Simulation summary

Zr<sub>2</sub>AgIn<sub>5</sub> (#55) by DFT (r2SCAN) => convex hull distance ΔE<sub>hull</sub> 0.0 meV/atom, cohesive energy 3.63 eV per atom, density of states at the Fermi level 0.29 per eV per atom, bare electronic specific heat coefficient γ 5.52 mJ/(mol K²), crystal density 8.40 g/cm3
Sr5Pt2In (I4/mcm) by DFT (r2SCAN) => convex hull distance ΔE<sub>hull</sub> 0.0 meV/atom, cohesive energy 3.55 eV per atom, density of states at the Fermi level 0.33 per eV per atom, bare electronic specific heat coefficient γ 6.24 mJ/(mol K²), crystal density 5.93 g/cm3, formation enthalpy with spin-orbit coupling -0.680 eV per atom
K3AgCd2Cl9 (P-3m1) by r²SCAN+rVV10 => convex hull distance ΔE<sub>hull</sub> 75 meV/atom, cohesive energy 2.94 eV per atom, density of states at the Fermi level 0.14 per eV per atom, bare electronic specific heat coefficient γ 5.0 mJ/(mol K²), crystal density 3.17 g/cm3
GaTiOF5 (P1) by r²SCAN, quasi-harmonic to first order, at constant pressure, with the electrons' part, if any => heat capacity at constant pressure at 300 K (r2SCAN) 161.6 J/(mol K)
Ca<sub>2</sub>GaSn<sub>2</sub> (#127) by DFT (r2SCAN) => convex hull distance ΔE<sub>hull</sub> 138 meV/atom, cohesive energy 3.22 eV per atom, density of states at the Fermi level 0.43 per eV per atom, bare electronic specific heat coefficient γ 5.15 mJ/(mol K²), crystal density 4.73 g/cm3, formation enthalpy with spin-orbit coupling -0.520 eV per atom
NbTaGe (#129) by PBEsol+DMFT => Sommerfeld constant 4.290 mJ/(mol K²)
AgS (#15) by DFT (r2SCAN) => convex hull distance ΔE<sub>hull</sub> 60 meV/atom, cohesive energy 2.96 eV per atom, density of states at the Fermi level 0.36 per eV per atom, bare electronic specific heat coefficient γ 1.72 mJ/(mol K²), crystal density 5.83 g/cm3
Ni<sub>4</sub>As<sub>3</sub>Se<sub>5</sub> (#146) by DFT (r2SCAN) => convex hull distance ΔE<sub>hull</sub> 21 meV/atom, cohesive energy 3.62 eV per atom, density of states at the Fermi level 0.40 per eV per atom, bare electronic specific heat coefficient γ 11.4 mJ/(mol K²), crystal density 6.96 g/cm3
Ti<sub>2</sub>WNbC<sub>4</sub> (#99) by PBEsol+DMFT => Sommerfeld constant 7.376 mJ/(mol K²)
TiNb<sub>2</sub>C<sub>2</sub> (#15) by r²SCAN+DMFT at 600 K with a fixed double counting => smaller of the magnetic-ion shares of the valence and conduction band edge states in DMFT, taken as 0 when no gap exists or a wide band sets it 0.00 %, electronic heat capacity coefficient by DMFT 8.75 mJ/(mol K²)
Ta6FeIn (Pm-3) by DFT (r2SCAN) => convex hull distance ΔE<sub>hull</sub> 96 meV/atom, cohesive energy 6.78 eV per atom, density of states at the Fermi level 0.86 per eV per atom, bare electronic specific heat coefficient γ 16.32 mJ/(mol K²), crystal density 14.84 g/cm3, formation enthalpy with spin-orbit coupling 0.064 eV per atom
SmPd2Ga (Pnma, No. 62) by DFT (r2SCAN) => convex hull distance ΔE<sub>hull</sub> 0.0 meV/atom, density of states at the Fermi level 0.48 per eV per atom, bare electronic specific heat coefficient γ 4.52 mJ/(mol K²), crystal density 9.60 g/cm3
Sr2Rh2Ni (Immm) by PBEsol+DMFT => Sommerfeld constant 14.790 mJ/(mol K²)
ScCr<sub>2</sub>HfS<sub>6</sub> (#146) by DFT (r2SCAN) => convex hull distance ΔE<sub>hull</sub> 67 meV/atom, cohesive energy 4.98 eV per atom, density of states at the Fermi level 0.34 per eV per atom, bare electronic specific heat coefficient γ 8.1 mJ/(mol K²), crystal density 4.42 g/cm3, formation enthalpy with spin-orbit coupling -1.470 eV per atom
Rh<sub>2</sub>SbTe<sub>2</sub> (#194) by r²SCAN+rVV10 => convex hull distance ΔE<sub>hull</sub> 46 meV/atom, cohesive energy 4.35 eV per atom, density of states at the Fermi level 0.40 per eV per atom, bare electronic specific heat coefficient γ 4.65 mJ/(mol K²), crystal density 8.76 g/cm3, formation enthalpy with spin-orbit coupling -0.454 eV per atom
CoPdNi (#44) by PBEsol+DMFT => Sommerfeld constant 98.19 mJ/(mol K²)